Calculated properties

| Compound | Symmetry | System | Theory | Remark | Result |
|---|---|---|---|---|---|
| La3CuSiSe7 | P63 | Si vacancy | HSE06 | further charges may be stable | (0/2+) transition level above the valence band 0.76 eV; (0/2+) transition level below the conduction band 1.51 eV; (2-/0) transition level above the valence band 1.20 eV; (2-/0) transition level below the conduction band 1.08 eV; (4-/2-) transition level above the valence band 1.65 eV; (4-/2-) transition level below the conduction band 0.63 eV |
| monoclinic Ag2HgSnSeS3 | Cm | S vacancy (V_{S}), site multiplicity 4, Wyckoff letter b, coordinates 0.36, 0.26, 0.24 | r2SCAN+rVV10 with HSE06 band edges | further charges may be stable | (0/2+) transition level above the valence band 0.23 eV; (0/2+) transition level below the conduction band 0.57 eV |